First-principles data

Formula; Symmetry; Theory; Phonon-limited basal-plane resistivity at 300 K [μΩ·cm]; 300 K lattice-scattering resistivity along c [μΩ·cm]; EPC constant λ; Average distance an electron travels between collisions at 300 K [nm]
CaRuCoAs2; I-4m2; r²SCAN; 48.17; 49.27; 0.596; 3.933